r²SCAN run on cerium niobium vanadium oxide Ce2NbVO8 (space group I-4) (remark: another spin order may be lower) finished: net magnetic moment = 2.00 μB per formula unit
r²SCAN run on Sn3Zn4CdHg3PbO16 (space group P2) finished: net magnetic moment = 0.00 μB per formula unit
r²SCAN run on rubidium copper cadmium sulfide RbCuCd3S4 (space group I-4m2) finished: net magnetic moment = 0.00 μB per formula unit
GGA-PBEsol run on SrRuO3 (space group I4/mcm) finished: net magnetic moment = 1.59 μB per formula unit
r2SCAN+rVV10 run on XeBr2 (xenon(II) bromide) (space group Imma) finished: net magnetic moment = 0.00 μB per formula unit
r²SCAN run on TiTaC2 (space group I41/amd) finished: net magnetic moment = 0.00 μB per formula unit
r²SCAN run on barium carbide BaC6 (space group P63/mmc) finished: net magnetic moment = 0.00 μB per formula unit
r2SCAN+U run on PuCaO2I (space group P21/m) finished: net magnetic moment = 0.00 μB per formula unit
LDA run on TiVB2C (space group R-3m) finished: net magnetic moment = 0.00 μB per formula unit
r²SCAN run on radium tantalum molybdenum oxide Ra2TaMoO6 (space group Fm-3m) finished: net magnetic moment = 0.00 μB per formula unit
r²SCAN run on SrSiN2 (space group Cmce) finished: net magnetic moment = 0.00 μB per formula unit
vdW-DF3-opt2 run on K3HTe (space group Pm-3m) finished: net magnetic moment = 0.00 μB per formula unit
r2SCAN+rVV10 run on MnCaNI (space group P-3m1) finished: net magnetic moment = 0.00 μB per formula unit
r2SCAN+U run on calcium molybdenum fluoride CaMoF6 (space group R-3) (remark: the magnetic order is undecided) finished: net magnetic moment = 2.0 μB per formula unit
r2SCAN+rVV10 run on potassium copper iodide KCu3I4 (space group I222) finished: net magnetic moment = 0.00 μB per formula unit
GGA-PBEsol run on LaFeO3 (lanthanum iron oxide) (space group Imma) (remark: other calculations of this phase find no net moment) finished: net magnetic moment = 2.88 μB per formula unit
r2SCAN+U run on lithium strontium copper fluoride Li4SrCu3F12 (space group Im-3) finished: net magnetic moment = 3.0 μB per formula unit
r2SCAN+rVV10 run on beryllium aluminum niobium nitride Be2AlNbN4 (space group I-42m) finished: net magnetic moment = 0.00 μB per formula unit
AM05 run on Mn-Co-Al compound Mn2Co3Al (space group Cmmm) finished: net magnetic moment = 8.06 μB per formula unit
r²SCAN run on Sc2Hf3Pt3C (space group P63/mcm) finished: net magnetic moment = 0.00 μB per formula unit
r²SCAN run on PbAl2O7B2 (space group R32) finished: net magnetic moment = 0.00 μB per formula unit
r²SCAN run on AuRbSeS2 (space group C2/c) finished: net magnetic moment = 0.00 μB per formula unit
r2SCAN+rVV10 run on barium yttrium copper sulfide BaYCuS3 (space group Cmcm) finished: net magnetic moment = 0.00 μB per formula unit
r²SCAN run on Ba2SrTeO6 (space group R-3) finished: net magnetic moment = 0.00 μB per formula unit
r²SCAN run on lithium yttrium sulfide LiYS2 (space group R-3m) finished: net magnetic moment = 0.00 μB per formula unit
r2SCAN+U run on Sr2La2Cu3FeO10 (space group Pbam) finished: net magnetic moment = 0.00 μB per formula unit
B3LYP run on Zn15SiO16 (space group Cm) finished: net magnetic moment = 0.00 μB per formula unit
LDA (VWN) run on VCuCd2 (space group P4/mmm) (remark: not the ground state) finished: net magnetic moment = 1.75 μB per formula unit
r²SCAN run on LiInW2O8 (space group C2/c) finished: net magnetic moment = 0.00 μB per formula unit
PBE+U run on double perovskite TiZnGd2O6 (remark: other calculations of this phase find no net moment) finished: net magnetic moment = 14.0 μB per formula unit
r2SCAN+U run on Ni7ZnB16O32 (space group C2) finished: net magnetic moment = 2.00 μB per formula unit
r²SCAN run on HfGeTe (space group P4/nmm) finished: net magnetic moment = 0.00 μB per formula unit